{"formula": "Ti2CoAl", "sg": "F-43m", "xc": "r²SCAN", "remark": "doubtful", "cell volume V [Å³]": 229.9, "number of atoms in the cell": 16, "volume per atom [Å³]": 14.37}
{"formula": "NiAs-type CrTe", "xc": "SevenNet-l3i5 (machine-learned potential)", "conventional cell volume [Å³]": 93.25, "number of formula units Z": 2}